[r2SCAN+rVV10 with HSE06 band edges] V2O5 (space group C2/m), interstitial Li (remark: further charges may be stable): full width at half maximum of the emission band at room temperature for hole capture at charge 0 = 0.42 eV
[r2SCAN+rVV10 with HSE06 band edges] Cd4SeS3 (space group R3m), vanadium substitutional on cadmium, site 3a at 0 0 0: full width at half maximum of the emission band at room temperature for hole capture at charge 0 = 0.35 eV
[r2SCAN with HSE06 band edges] BeO (space group P42/mnm), beryllium vacancy defect: emission FWHM at room temperature for electron capture in charge state -1 = 0.95 eV
[r2SCAN with HSE06 band edges] PtF4 (space group Fdd2), thulium substitutional on platinum (remark: further charges may be stable): emission FWHM at room temperature for electron capture in charge state 0 = 0.52 eV